hcp In (P63/mmc) by PET-OMAD-S (machine-learned potential) → cell volume V (2 atoms) 51.38 Å³, volume per atom 25.69 Å³
cesium stannate (#63) by DFT (r2SCAN) → conventional cell volume (24 atoms) 512.9 Å³
In4TeSe2S (Pm) by HSE06+D3(BJ) → unit cell volume 232.4 Å³, number of formula units Z 1
GaBN2 (#189) by r2SCAN+rVV10 → volume of the conventional unit cell (Z = 3) 134.7 Å³
Ca-Ir compound CaIr3 (#221) by DFT (r2SCAN) → unit-cell volume 63.72 Å³, number of formula units Z 1
AgLi3H8N4 (I-4) by DFT (PBEsol) → unit cell volume 263.8 Å³, number of atoms in the cell 32
thallous oxide (#166) by DFT (LDA) → volume of the conventional unit cell (hexagonal axes) 385.4 Å³, number of formula units Z 6, volume per atom 21.41 Å³
Cd3Sn3S4Se2 (#12) by DFT (r2SCAN) → unit cell volume 563.7 Å³, number of formula units Z 2, volume per atom 23.49 Å³
Rb3Li2I5 (rubidium lithium iodide) (#62) by DFT (r2SCAN) → cell volume 1664 Å³, number of atoms in the cell 40, volume per atom 41.59 Å³
Ca2CuAgMnO2S2 (#119) by DFT (r2SCAN) → unit cell volume (Z = 2) 280.5 Å³
V-Mn-Fe compound V7Mn6Fe2 (#10) by DFT (r2SCAN) → cell volume (Z = 2) 389.1 Å³
TmPt (P63/mmc) by DFT (r2SCAN) → conventional cell volume 89.32 Å³, number of atoms in the cell 4
AgCu2SbTe4 (#121) by SevenNet-l3i5 (machine-learned potential) → cell volume V 486.9 Å³, number of atoms in the cell 16, volume per atom 30.43 Å³
LiInHf2O6 (lithium indium hafnium oxide) (#25) by DFT (PBEsol) → unit-cell volume (Z = 1) 139.7 Å³
Ir-Co-Al compound IrCoAl2 (#123) by DFT (LDA) → volume of the conventional unit cell 48.53 Å³, number of formula units Z 1
LiCdSb (lithium cadmium antimonide) (#186) by DFT (PBEsol) → unit cell volume 141.5 Å³, number of formula units Z 2